Calculated properties

According to DFT-PBEsol, trigonal InGaPSb [P3m1, #156] has a unit cell volume of 107.8 Å³ and a number of formula units Z of 1.

At the PET-OMat-S (machine-learned potential) level, cubic MgZrFe4 [F-43m, #216] shows a unit cell volume (Z = 4) of 327.1 Å³.

According to DFT-PBE, rhombohedral Tm2Pd3PtSn2 [R3m, #160] has a unit cell volume (hexagonal axes) of 461.3 Å³, a number of atoms in the cell of 24 and a volume per atom of 19.22 Å³.

According to DFT-PBEsol, tetragonal SnCd2Hg2Se5 [I-4m2, #119] has a unit cell volume (Z = 2) of 601.7 Å³ and a volume per atom of 30.09 Å³.

According to PET-OMat-S (machine-learned potential), monoclinic Hf3Zr3Al2C2 [Cm, #8] has a unit cell volume of 354.3 Å³ and a number of atoms in the cell of 20.

According to DFT-HSE06, monoclinic LiMg2Be8AlN8 [C2/m, #12] has a unit cell volume of 288.0 Å³ and a number of formula units Z of 2.

At the PBE+D3(BJ) level, thenardite (Na2SO4) shows a unit cell volume (Z = 8) of 702.5 Å³.

At the DFT-r2SCAN level, trigonal Ba2CaTe3 [P-3m1, #164] shows a unit cell volume (Z = 1) of 239.9 Å³.